When Th3Ge2 in P4/mbm is calculated with r2SCAN, the net moment is 0.00 μB/formula unit.
When Cs2BiNb5O15 in P4bm, no. 100 is calculated with HSE06, the net moment is 0.00 μB/formula unit.
When SnSi3 in P-3, no. 147 is calculated with r2SCAN (remark: the magnetic order is undecided), the net moment is 0.1 μB/formula unit.
When Fe2CoIr in P4/mmm is calculated with r²SCAN+rVV10, the net moment is 9.10 μB/formula unit.
We ran r²SCAN+D4 on CsCl-type ZrCo and found that its net moment is 0.99 μB/formula unit.
We ran r2SCAN on Sr10(O2)(PO4)6 in P-6, no. 174 and found that its net moment is 0.00 μB/formula unit.
When RbLiO in P4/nmm, no. 129 is calculated with HSE06, the net moment is 0.00 μB/formula unit.
When thortveitite-type Co2P2O7 is calculated with r²SCAN+U+rVV10, the net moment is 0.00 μB/formula unit.
When Pd3Bi in Pmma, no. 51 is calculated with r2SCAN, the net moment is 0.00 μB/formula unit.
When Ca5Tb4Ge10 in Cmmm, no. 65 is calculated with r2SCAN (remark: 4f moments left out), the net moment is 0.00 μB/formula unit.
We ran r²SCAN+rVV10 on Pt2GaSe5F in P-1, no. 2 and found that its net moment is 0.00 μB/formula unit.
When CuIn2GaO5 in P-6m2, no. 187 is calculated with r2SCAN, the net moment is 0.00 μB/formula unit.